We ran r2SCAN+rVV10 on Ga<sub>3</sub>Te<sub>4</sub> in P-43m and found that its spectral width of the transparent region above the lowest plasmon frequency is 0.00 eV, its hyperbolic window width ΔE is 0.00 eV, its chroma is 8, its lightness L* is 64, its CIELAB red–green component is -6 and its CIE b* is -6.